According to r²SCAN, Al6WNb (P4/mmm, #123) has a Nb 4d orbital occupancy per atom of 4.8, a normalized first moment of the occupied Nb 4d projected density of states about E_F of -2.81 eV, a W 5d orbital occupancy per atom of 5.5, a normalized first moment of the occupied W 5d projected density of states about E_F of -3.07 eV, an Al 3p orbital occupancy per atom of 2.1 and a normalized first moment of the occupied Al 3p projected density of states about E_F of -4.72 eV.

At the r²SCAN level, ordered Ta0.5Nb0.5Mn (P4/mmm, #123) shows a Ta 5d orbital occupancy per atom of 4.0, a normalized first moment of the occupied Ta 5d projected density of states about E_F of -2.79 eV, a Nb 4d orbital occupancy per atom of 4.3, a normalized first moment of the occupied Nb 4d projected density of states about E_F of -2.83 eV, a Mn 3d orbital occupancy per atom of 5.9 and a normalized first moment of the occupied Mn 3d projected density of states about E_F of -1.91 eV.

According to r²SCAN, Cu3RhLa2As4 (P-4m2, #115) has a La 5d orbital occupancy per atom of 2.2, a La 4f orbital occupancy per atom of 0.2, a normalized first moment of the occupied La 4f projected density of states about E_F of -1.93 eV, a Rh 4d orbital occupancy per atom of 8.4, a normalized first moment of the occupied Rh 4d projected density of states about E_F of -2.35 eV and a Cu 3d orbital occupancy per atom of 9.7.

According to r²SCAN, Sn3Rh2 (P63/mmc, #194) has a Rh 4d orbital occupancy per atom of 8.5, a normalized first moment of the occupied Rh 4d projected density of states about E_F of -2.43 eV, a Sn 5s orbital occupancy per atom of 1.4, a normalized first moment of the occupied Sn 5s projected density of states about E_F of -7.52 eV, a Sn 5p orbital occupancy per atom of 2.4 and a normalized first moment of the occupied Sn 5p projected density of states about E_F of -3.36 eV.

According to r2SCAN+U, PtNiMgO4 (Imma, #74) has a Ni 3d orbital occupancy per atom of 8.2, a DOS-weighted average of E − E_VBM over occupied Ni 3d states of -3.04 eV, a Pt 5d orbital occupancy per atom of 7.6, a DOS-weighted average of E − E_VBM over occupied Pt 5d states of -4.36 eV, an O 2p orbital occupancy per atom of 5.1 and a DOS-weighted average of E − E_VBM over occupied O 2p states of -4.27 eV.

At the r²SCAN level, Ni3PtGa4 (R3) shows a Ga 4p orbital occupancy per atom of 2.3 and a normalized first moment of the occupied Ga 4p projected density of states about E_F of -4.33 eV.

According to r²SCAN, Rb2U3O14Te2 (P-1, #2) has a Te 5s orbital occupancy per atom of 1.3, a DOS-weighted average of E − E_VBM over occupied Te 5s states of -8.13 eV, a Te 5p orbital occupancy per atom of 1.9, a DOS-weighted average of E − E_VBM over occupied Te 5p states of -4.16 eV, an O 2p orbital occupancy per atom of 4.6 and a DOS-weighted average of E − E_VBM over occupied O 2p states of -2.38 eV.

According to r2SCAN+U, NiCuF4 (Pc, #7) has a Cu 3d orbital occupancy per atom of 9.1, a DOS-weighted average of E − E_VBM over occupied Cu 3d states of -2.93 eV, a Ni 3d orbital occupancy per atom of 8.1, a DOS-weighted average of E − E_VBM over occupied Ni 3d states of -1.80 eV, a F 2p orbital occupancy per atom of 5.7 and a DOS-weighted average of E − E_VBM over occupied F 2p states of -3.34 eV.

At the r2SCAN+U level, CuNiCr2O8 (C2/m) shows a Cu 3d orbital occupancy per atom of 9.1, a DOS-weighted average of E − E_VBM over occupied Cu 3d states of -3.62 eV, a Ni 3d orbital occupancy per atom of 8.1, a DOS-weighted average of E − E_VBM over occupied Ni 3d states of -2.78 eV, a Cr 3d orbital occupancy per atom of 3.9 and a DOS-weighted average of E − E_VBM over occupied Cr 3d states of -4.29 eV.

At the r²SCAN level, ZrCuSiAs-type LaZnAsO (P4/nmm) shows an As 4s orbital occupancy per atom of 1.7, a DOS-weighted average of E − E_VBM over occupied As 4s states of -10.71 eV, an As 4p orbital occupancy per atom of 4.4, a DOS-weighted average of E − E_VBM over occupied As 4p states of -2.53 eV, an O 2p orbital occupancy per atom of 4.7 and a DOS-weighted average of E − E_VBM over occupied O 2p states of -3.75 eV.

At the r2SCAN+rVV10 level, AuHgAsS3 (Cc, #9) shows a Hg 5d orbital occupancy per atom of 9.9, a DOS-weighted average of E − E_VBM over occupied Hg 5d states of -6.87 eV, an Au 5d orbital occupancy per atom of 9.6, a DOS-weighted average of E − E_VBM over occupied Au 5d states of -3.08 eV, an As 4s orbital occupancy per atom of 1.8 and a DOS-weighted average of E − E_VBM over occupied As 4s states of -10.56 eV.

According to r²SCAN, Ca2Pd5InGe2 (P4/mbm) has a Ge 4s orbital occupancy per atom of 1.5, a normalized first moment of the occupied Ge 4s projected density of states about E_F of -9.34 eV, a Ge 4p orbital occupancy per atom of 3.1 and a normalized first moment of the occupied Ge 4p projected density of states about E_F of -3.71 eV.